First-principles data

PBEsol predicts that CoNi [P-3m1] has a net magnetic moment of 2.2 μB/formula unit.

BEEF-vdW gives trigonal BaEuIrZn6 [P3m1] (remark: another spin order may be lower) a magnetic moment per formula unit of 7.03 μB.

LDA+U predicts that tetragonal NaFeNb2O6 [P4/mmm] (remark: another spin order may be lower) has a total spin moment per formula unit of 3.79 μB.

r2SCAN predicts that monoclinic Mn6O11(OH) [Cc] has a total magnetic moment per formula unit of 0.00 μB.

LDA predicts that rhombohedral Ni2P2S3Se3 [R3] has a total spin moment per formula unit of 0.00 μB.

r2SCAN predicts that rhombohedral Ta3WC3 [R3m] has a total spin moment of 0.00 μB/formula unit.

r2SCAN gives cubic Ta2WRu [Fm-3m] a total spin moment of 0.00 μB/formula unit.

r2SCAN predicts that rhombohedral Ba6SnNb4O18 [R-3m] has a net moment of 0.00 μB/formula unit.

LDA predicts that corundum-type vanadium(III) oxide (remark: other calculations of this phase find no net moment) has a net magnetic moment of 2.47 μB per formula unit.

LDA+U predicts that NaRhF6 [R-3] (remark: other calculations of this phase find no net moment) has a net moment m per formula unit of 2.0 μ_B.

rSCAN predicts that rhombohedral Fe5Co4Ni [R-3m] (remark: another spin order may be lower) has a magnetic moment of 22.68 μB/formula unit.

r2SCAN predicts that tetragonal TiNb2O6 [P4_2/mnm] has a total spin moment of 0.00 μB per formula unit.